First-principles data

| formula | symmetry | functional | result |
|---|---|---|---|
| hcp Ag | P63/mmc, #194 | SevenNet-l3i5 (machine-learned potential) | unit cell volume 36.11 Å³; number of atoms in the cell 2 |
| Gd3NiSi2 | Pnma, #62 | r2SCAN | unit cell volume (Z = 4) 537.6 Å³ |
| PbHg4S5 | I-4m2, #119 | PET-OMat-S (machine-learned potential) | unit cell volume 573.9 Å³; number of atoms in the cell 20 |
| Cr2Ir5Au | I4/mmm | PBEsol | unit cell volume 221.6 Å³; number of formula units Z 2 |
| chalcopyrite MgSnAs2 | I-42d, #122 | HSE06 | unit cell volume (16 atoms) 441.1 Å³; volume per atom 27.57 Å³ |
| Li2Br3 | R-3c, #167 | PBEsol | unit cell volume (hexagonal axes, 30 atoms) 674.2 Å³; volume per atom 22.47 Å³ |
| ordered Hf0.5Zr0.5NbO4 | P2/m, #10 | PBE | unit cell volume 129.0 Å³; number of atoms in the cell 12 |
| Re5Fe | Cmmm, #65 | PET-OMat-S (machine-learned potential) | unit cell volume 172.6 Å³; number of formula units Z 2 |
| V4SbTe3 | P63/mmc | r²SCAN+rVV10 | unit cell volume (16 atoms) 351.4 Å³ |
| Ba5Yb8Zn4O21 | I4/m, #87 | HSE06 | unit cell volume (Z = 2) 1050 Å³ |
| Cs9Ni8O17 | Imm2, #44 | r²SCAN+U | unit cell volume (68 atoms) 1520 Å³; volume per atom 22.35 Å³ |
| Ba2Te3 | I41/amd, #141 | r²SCAN+rVV10 | unit cell volume 745.6 Å³; number of atoms in the cell 20 |
| B1 NpTe | - | PBEsol | unit cell volume (Z = 4) 227.2 Å³ |
| HfZrVTe2Se4 | P1, #1 | rVV10 | unit cell volume (Z = 1) 236.1 Å³ |
| CaSiO3 | Pbca, #61 | r2SCAN | unit cell volume (Z = 16) 1010 Å³ |
| Ti3CoS6 | R-3, #148 | MACE-MPA-0 (machine-learned potential) | unit cell volume (hexagonal axes) 502.2 Å³; number of atoms in the cell 30 |
| ZrNiCu | P-62m, #189 | PET-OMAD-S (machine-learned potential) | unit cell volume 130.2 Å³; number of atoms in the cell 9 |
| CdZnS2 | Pm, #6 | PBEsol | unit cell volume 350.7 Å³; number of formula units Z 4 |
| Cu22BeAl4 | F-43m, #216 | r2SCAN | unit cell volume 1273 Å³; number of formula units Z 4 |
| CaNi2As2 | I4/mmm, #139 | PBE | unit cell volume 168.5 Å³; number of atoms in the cell 10 |
| Pb3TiO6 | R3, #146 | rev-vdW-DF2 | unit cell volume (hexagonal axes, Z = 3) 418.2 Å³ |
| La2Co5NiCu4 | Cmmm | PET-OMat-S (machine-learned potential) | unit cell volume 357.0 Å³; number of atoms in the cell 24 |
| GaAl5P6 | Pmm2, #25 | PET-OMAD-S (machine-learned potential) | unit cell volume (12 atoms) 244.9 Å³ |
| YHg2 | P6/mmm, #191 | LDA | unit cell volume 66.68 Å³; number of formula units Z 1 |
| ordered GaP0.5As0.5 | Pmm2, #25 | GFN1-xTB (tight binding) | unit cell volume 92.68 Å³; number of atoms in the cell 4; volume per atom 23.17 Å³ |
| CoNiGeSi | P21/m, #11 | PBEsol | unit cell volume (8 atoms) 98.61 Å³; volume per atom 12.33 Å³ |
| CaMgAsI | Pmm2 | LDA | unit cell volume (4 atoms) 138.8 Å³ |
| K2Cd2F2Br3Cl | Pm | SevenNet-0+D3(BJ) (machine-learned potential) | unit cell volume (Z = 1) 279.4 Å³ |
| InSbO4 | P-421m, #113 | r²SCAN+rVV10 | unit cell volume (12 atoms) 145.4 Å³ |
| Zr2SeS2 | Fddd, #70 | r²SCAN+rVV10 | unit cell volume 1697 Å³; number of atoms in the cell 80 |
| ordered Zr0.75Hf0.25Zn | P4/mmm, #123 | WC | unit cell volume 141.9 Å³; number of atoms in the cell 8; volume per atom 17.73 Å³ |
| WAl | P4/mmm, #123 | LDA | unit cell volume 29.62 Å³; number of formula units Z 1 |